Task: estimate the PET-OMat-S (machine-learned potential) result for ordered Ge₀.₇₅Si₀.₂₅ [R3̄m].
Answer: unit cell volume (hexagonal axes) 549.7 Å³ and number of atoms in the cell 24